DFT results

Task: estimate the r2SCAN+rVV10 with HSE06 band edges result for TiAl3-type NbGa3(101) on top of rhombohedral Bi2Se3(0001) (remark: this method failed a lab check: a barrier's change between two metals on one substrate).
Answer: ΦBp 0.71 eV

Task: estimate the r2SCAN with HSE06 band edges result for HfTl/a-SiO2 (remark: a learned potential made the glass; doubtful).
Answer: ΦBp 5.228 eV

Task: estimate the r2SCAN with HSE06 band edges result for CrMn/a-HfO2 (remark: a learned potential made the glass; doubtful).
Answer: ΦBp 3.876 eV

Q: What does r2SCAN with hybrid band edges give for a-Hf0.8Ba0.2O1.8 in contact with GaN (remark: a learned potential made the glass)?
A: The ΔEv (hole barrier) is 1.058 eV.

Task: estimate the r2SCAN with HSE06 band edges result for W3Ir/a-SiO2 (remark: a learned potential made the glass; doubtful).
Answer: ΦBp 4.89 eV

Q: What does r2SCAN with HSE06 band edges give for GaPt/a-Al2O3 (remark: a learned potential made the glass; doubtful)?
A: The ΦBp is 4.038 eV.

Task: estimate the r2SCAN+rVV10 with HSE06 band edges result for rhombohedral Bi3Se4(0001) on top of cubic PbSe(111) (remark: this method failed a lab check: a barrier's change between two metals on one substrate).
Answer: ΦBp -0.146 eV

Task: estimate the r2SCAN with HSE06 band edges result for largely disordered AlSc on amorphous HfO2 with 2 O/nm² between them (remark: a learned potential made the glass; doubtful).
Answer: ΦBp 4.433 eV

Q: What does r2SCAN with HSE06 band edges give for AuRe/a-SiO2 (remark: a learned potential made the glass; doubtful)?
A: The ΦBp is 4.77 eV.

Task: estimate the r2SCAN with HSE06 band edges result for GaPt on amorphous SiO2 (remark: a learned potential made the glass; doubtful).
Answer: ΦBp 4.896 eV

Q: What does r2SCAN with HSE06 band edges give for Ir3Bi on amorphous HfO2 (remark: a learned potential made the glass; doubtful)?
A: The ΦBp is 3.599 eV.

Q: What does r2SCAN with HSE06 band edges give for TlV/a-HfO2 (remark: a learned potential made the glass; doubtful)?
A: The ΦBp is 3.95 eV.